NiPdGaF6 (C2/c, No. 15) was studied in r2SCAN+U, where its net magnetization equals 0.0 μB/atom. BeZrTe (Cmcm, No. 63) was studied in r2SCAN, where its net magnetization equals 0.0 μB/atom. Within r2SCAN+rVV10, MgPt2Ge (P63/mmc, No. 194) is found to have a net magnetization of 0.0 μB/atom. SnGeMoSiO6 (R3, No. 146) was studied in LDA, where its net magnetization equals 0.2 μB/atom. Within r2SCAN, AlSi4C4N (R3m, No. 160) is found to have a net magnetization of 0.0 μB/atom. Ti4C3P (R-3m, No. 166) was studied in r2SCAN, where its net magnetization equals 0.0 μB/atom. Ba4Pd3NbO12 (R-3m, No. 166) was studied in r2SCAN, where its net magnetization equals 0.1 μB/atom. Within r2SCAN, Mn3Ir (P4/mmm) is found to have a net magnetization of 1.1 μB/atom.